Crystal & Space group & System & Functional & Result \\
\hline
Sr2Bi2O7 & C2/m & - & DFT (PBEsol) & shear modulus (Hill average) 17.72 GPa; Young's modulus (Hill average) 48.86 GPa; Poisson's ratio (Hill average) 0.378; longitudinal speed of sound in a polycrystal 4.056 km/s; transverse speed of sound in a polycrystal 1.795 km/s \\
orthorhombic Nb4Cr2Si5 & Ibam, No. 72 & - & DFT (PBEsol) & bulk modulus 213 GPa \\
monoclinic Sr3Cu2Au4 & C2/m, No. 12 & - & DFT (r2SCAN) & unscreened plasma energy of free electrons 5.02 eV; least unscreened plasma energy over polarisations 3.93 eV; lowest plasmon 7.88 eV; plasmonic quality −ε1/ε2 at 633 nm 0.41; sunlight absorbed by an opaque piece 43 %; daylight through a 10 nm film 45 % \\
monoclinic Y2Ag3MgSe6 & C2/m, No. 12 & - & DFT (r2SCAN) & interband ε2 (0.5 eV) 14; interband ε2 (0.75 eV) 4.7; interband ε2 (1 eV) 3.3; interband ε2 (1.25 eV) 1.7; interband ε2 (1.5 eV) 0.98; interband ε2 (2 eV) 0.55 \\
orthorhombic Ag3CrF8 & C222, No. 21 & - & hybrid DFT (HSE06) & theoretical least direct gap 0.93 eV \\
hexagonal HfTaB4 & P6/mmm, No. 191 & lattice parameters set to HfZrB4 values & WC & density of states within about 0.2 eV of the Fermi level 0.244 states/eV per atom \\
tetragonal CoGaCrO4 & P4_122, No. 91 & - & r²SCAN+U & hole mass (in the ab plane) 5.2 m_e; hole mass (along c) 15 m_e \\
Ca2FeIr3Ga4 & P-4m2 & - & DFT (r2SCAN) & formation energy -0.54 eV per atom \\